Computed values

formula & space group & case & method & remark & result \\
\hline
Sc₅RuIr₄ & #123 & - & DFT (r2SCAN) & - & interband ε2 (3 eV) 9.0; interband ε2 (5 eV) 19 \\
ZrAg2Zn & P4mm & - & DFT (r2SCAN) & - & plasma frequency 4.69 eV; rms Fermi velocity 4.56 ×10⁵ m/s; resistivity times mean free path 10.9 ×10⁻¹⁶ Ω m²; lowest plasma frequency 3.75 eV; highest plasma frequency 5.10 eV; resistivity times mean free path along best axis 9.11 ×10⁻¹⁶ Ω m² \\
LaYAu4 & C2/m & - & DFT (r2SCAN) & - & states at Fermi level with spin-orbit coupling 0.45 per eV per atom \\
WNi₃In₂ & #123 & same cell size and shape as WNi₃Mg₂ & MS0 & - & calculated band gap 0.00 eV \\
TiVPd & #129 & - & DFT (r2SCAN) & - & wavelength (dip in reflectance) 450 nm; reflectance (dip in reflectance) 53 % \\
Pt2Sn3 & P63/mmc & (10-11) surface, ending in Pt over Sn and, on the other side, ending in 2 Sn over Pt & DFT (r2SCAN) & - & mean surface energy 0.92 J/m²; mean tensile surface stress averaged over directions 1.1 N/m \\
LaZnSiSb & #63 & - & r2SCAN+rVV10 & - & formation energy -0.56 eV/atom \\
Ba₂MnSe₃ & #62 & for T = 300 K & r2SCAN+rVV10 & - & cubic forces at classical thermal displacements percent of harmonic 21; four phonon percent of heat carrying phonons scattering 7; tunnelling percent of conductivity 7 \\
SnSi₄C₃Ge₂ & #44 & - & LAK & doubtful: it includes the strain energy of another functional's geometry & formation energy 0.33 eV/atom \\
Mn2FeRh3 & P4/mmm & - & DFT (r2SCAN) & - & interband ε2 (3 eV) 16; interband ε2 (5 eV) 8.3 \\
HfSi₂N₄ & #148 & - & r2SCAN+rVV10 & - & volume 11.9 Å³/atom \\
C₁₆H₁₆ClNO₄ & #9 & - & r2SCAN+rVV10 & - & calculated band gap 3.19 eV \\
Ca3Rh2Ga3 & Pnma & - & DFT (r2SCAN) & metallic, and in good metals electrons carry most of the heat & electronic thermal conductivity by Wiedemann Franz at 300 K (PBEsol) 5.5 W/(m K); bulk over shear modulus 2.85; longitudinal sound speed 4.34 km/s; transverse sound speed 2.12 km/s; mean sound speed 2.38 km/s; Debye temperature 254 K; minimum lattice thermal conductivity 0.61 W/(m K) \\
HfFeP & Pnma & - & DFT (r2SCAN) & - & sizes of spin moments (with spin-orbit coupling, Fe) 2.13 μB \\
CaMgPt₂Si₂ & #164 & - & DFT (r2SCAN) & - & resistivity times mean free path along worst axis 43.2 ×10⁻¹⁶ Ω m² \\
Sc2O2S & Fddd & - & DFT (r2SCAN) & - & mean electron effective mass 1.20 m_e \\